[HSE06 hybrid DFT] glassy In40O60, Se_{O}, site-averaged (remark: this method missed its lab check; a learned potential made the glass): vertical transition level (+1 → +2) relative to the valence band maximum = 0.13 eV, vertical defect level below E_c, charge state +1 to +2 = 1.98 eV, vertical transition level (0 → +1) relative to the valence band maximum = 0.25 eV, vertical defect level below E_c, charge state 0 to +1 = 1.87 eV
[HSE06 hybrid DFT] glassy Al25Hf12.5O62.5, Ru_{Al}, site-averaged (remark: this method missed its lab check; a learned potential made the glass; only 3 of 6 sites gave a value; often inside a band): vertical transition level (+2 → +3) relative to the valence band maximum = -0.69 eV, vertical defect level below E_c, charge state +2 to +3 = 6.36 eV
[HSE06 hybrid DFT] glassy Zr33.33O66.67, O_{i}, site-averaged (remark: this method missed its lab check; a learned potential made the glass): vertical transition level (+1 → 0) relative to the valence band maximum = 2.94 eV, vertical defect level below E_c, charge state +1 to 0 = 2.27 eV, vertical transition level (-1 → -2) relative to the valence band maximum = 3.45 eV, vertical defect level below E_c, charge state -1 to -2 = 1.76 eV, vertical transition level (-2 → -1) relative to the valence band maximum = 0.25 eV, vertical defect level below E_c, charge state -2 to -1 = 5.00 eV
[HSE06 hybrid DFT] glassy Al40O60, Ag_{i}, site-averaged (remark: this method missed its lab check; a learned potential made the glass): vertical transition level (+2 → +1) relative to the valence band maximum = 2.03 eV, vertical defect level below E_c, charge state +2 to +1 = 3.41 eV, vertical transition level (0 → +1) relative to the valence band maximum = 2.67 eV, vertical defect level below E_c, charge state 0 to +1 = 2.80 eV, vertical transition level (-1 → 0) relative to the valence band maximum = 2.76 eV, vertical defect level below E_c, charge state -1 to 0 = 2.70 eV
[HSE06 hybrid DFT] glassy Ta28.57O71.43, Lu_{Ta}, site-averaged (remark: this method missed its lab check; a learned potential made the glass; only 2 of 6 sites gave a value): vertical transition level (-1 → 0) relative to the valence band maximum = -0.01 eV, vertical defect level below E_c, charge state -1 to 0 = 4.87 eV
[HSE06 hybrid DFT] glassy Sr20Ti20O60, C_{O}, site-averaged (remark: this method missed its lab check; a learned potential made the glass): vertical transition level (0 → +1) relative to the valence band maximum = 2.15 eV, vertical defect level below E_c, charge state 0 to +1 = 2.65 eV, vertical transition level (-1 → 0) relative to the valence band maximum = 1.74 eV, vertical defect level below E_c, charge state -1 to 0 = 3.06 eV, vertical transition level (-1 → -2) relative to the valence band maximum = 4.50 eV, vertical defect level below E_c, charge state -1 to -2 = 0.31 eV
[HSE06 hybrid DFT] glassy Zr16.67Si16.67O66.67, O_{i}, site-averaged (remark: this method missed its lab check; a learned potential made the glass): vertical transition level (+1 → 0) relative to the valence band maximum = 3.56 eV, vertical defect level below E_c, charge state +1 to 0 = 2.00 eV, vertical transition level (-1 → -2) relative to the valence band maximum = 3.84 eV, vertical defect level below E_c, charge state -1 to -2 = 1.73 eV
[HSE06 hybrid DFT] non-crystalline indium-gallium-zinc-oxygen (14.3 at.% In, 14.3 at.% Ga, 14.3 at.% Zn and 57.1 at.% O), point defect V_{O}, mean over sites (remark: this method missed its lab check; a learned potential made the glass; only 2 of 12 sites gave a value): vertical transition level (+1 → 0) relative to the valence band maximum = 3.03 eV, vertical defect level below E_c, charge state +1 to 0 = -0.33 eV, vertical transition level (-2 → -1) relative to the valence band maximum = 2.40 eV, vertical defect level below E_c, charge state -2 to -1 = 0.33 eV
[HSE06 hybrid DFT] amorphous AlN, Co on Al's site, mean over sites (remark: this method missed its lab check in oxides; a learned potential made the glass): vertical transition level (+1 → 0) relative to the valence band maximum = 1.59 eV, vertical defect level below E_c, charge state +1 to 0 = 1.96 eV, vertical transition level (0 → -1) relative to the valence band maximum = 1.96 eV, vertical defect level below E_c, charge state 0 to -1 = 1.56 eV, vertical transition level (-1 → 0) relative to the valence band maximum = 0.45 eV, vertical defect level below E_c, charge state -1 to 0 = 3.02 eV
[HSE06 hybrid DFT] glassy Ge20As30Se50, electrons trapped by the film itself, site-averaged (remark: this method missed its lab check; a learned potential made the glass; only 3 of 6 sites gave a value): vertical transition level (-2 → -1) relative to the valence band maximum = 0.69 eV, vertical defect level below E_c, charge state -2 to -1 = 1.02 eV
[HSE06 hybrid DFT] glassy La20Al20O60, Ti_{La}, site-averaged (remark: this method missed its lab check; a learned potential made the glass): vertical transition level (+1 → 0) relative to the valence band maximum = 5.11 eV, vertical defect level below E_c, charge state +1 to 0 = 0.16 eV, vertical transition level (0 → +1) relative to the valence band maximum = 2.01 eV, vertical defect level below E_c, charge state 0 to +1 = 3.25 eV, vertical transition level (-1 → 0) relative to the valence band maximum = 3.26 eV, vertical defect level below E_c, charge state -1 to 0 = 2.00 eV
[HSE06 hybrid DFT] glassy Al25Si12.5O62.5, F_{O}, site-averaged (remark: this method missed its lab check; a learned potential made the glass; HSE06 spreads holes too much in silica; only 3 of 6 sites gave a value): vertical transition level (0 → +1) relative to the valence band maximum = 1.20 eV, vertical defect level below E_c, charge state 0 to +1 = 4.54 eV, vertical transition level (0 → -1) relative to the valence band maximum = 5.91 eV, vertical defect level below E_c, charge state 0 to -1 = -0.17 eV
[HSE06 hybrid DFT] glassy Zr18.18Al18.18O63.64, Li_{i}, site-averaged (remark: this method missed its lab check; a learned potential made the glass; only 2 of 6 sites gave a value): vertical transition level (0 → +1) relative to the valence band maximum = 3.57 eV, vertical defect level below E_c, charge state 0 to +1 = 1.92 eV
[HSE06 hybrid DFT] glassy Sc40O60, Cl_{O}, site-averaged (remark: this method missed its lab check; a learned potential made the glass; only 1 of 6 sites gave a value): vertical transition level (0 → +1) relative to the valence band maximum = 3.61 eV, vertical defect level below E_c, charge state 0 to +1 = 1.70 eV
[HSE06 hybrid DFT] amorphous Si4O5N2, O vacancy, mean over sites (remark: this method missed its lab check in oxides; a learned potential made the glass; HSE06 spreads holes too much in silica; only 2 of 6 sites gave a value): vertical transition level (0 → +1) relative to the valence band maximum = -0.31 eV, vertical defect level below E_c, charge state 0 to +1 = 5.52 eV
[HSE06 hybrid DFT] amorphous Si3N4, Pb on Si's site, mean over sites (remark: this method missed its lab check in oxides; a learned potential made the glass; only 2 of 6 sites gave a value): vertical transition level (+1 → 0) relative to the valence band maximum = 1.77 eV, vertical defect level below E_c, charge state +1 to 0 = 2.28 eV